Simulation summary

ordered W0.5Mo0.5S0.5Se1.5 (space group Pmn21) by DFT (LDA) → unit cell volume (12 atoms) 228.0 Å³, volume per atom 19.00 Å³
AlGeSe (space group R-3m) by DFT (LDA) → unit cell volume (hexagonal axes) 425.0 Å³, number of atoms in the cell 18
Rb2Ba3GaTa3O13 (space group Cmcm) by r2SCAN+rVV10 → unit cell volume (88 atoms) 1249 Å³
MgPtGa6 (space group C2/m) by DFT-r2SCAN → unit cell volume 294.6 Å³, number of atoms in the cell 16, volume per atom 18.41 Å³
RuSe2Br6 (space group C2/m) by r2SCAN+rVV10 → unit cell volume 510.8 Å³, number of formula units Z 2
Ga4NPAs2 (space group C2) by PET-OMAD-S (machine-learned potential) → unit cell volume (32 atoms) 598.9 Å³
tolovkite (IrSbS) by r2SCAN+rVV10 → unit cell volume 222.1 Å³, number of formula units Z 4, volume per atom 18.51 Å³
Ca2SiSe4 (space group P21/m) by r2SCAN+rVV10 → unit cell volume 351.3 Å³, number of formula units Z 2, volume per atom 25.09 Å³